Simulation summary

When Si₁₈.₂La₁₃.₉Ti₃.₆O₆₄.₃ glass is calculated with HSE (remark: a learned potential made the glass), the calculated gap with tail states is 4.927 eV.
We ran HSE on Si₂₁.₉Y₁₁.₅Sc₅O₄₇.₄N₁₄.₂ glass (remark: a learned potential made the glass) and found that its calculated gap with tail states is 4.569 eV.
We ran HSE on Al₁₇.₂Ta₁₀.₃Si₆.₉O₆₅.₅ glass (remark: a learned potential made the glass) and found that its calculated gap with tail states is 5.124 eV.
We ran HSE on Si₂₅Sr₁₆.₆O₄₂N₁₆.₄ glass (remark: a learned potential made the glass) and found that its calculated gap with tail states is 4.244 eV.